DFT results

## KCuSe in P63/mmc
r2SCAN+rVV10 results
total magnetic moment: 0.00 μB/formula unit

## CsFeMoO5 in Pnma
r2SCAN+U results
total magnetic moment: 0.00 μB/formula unit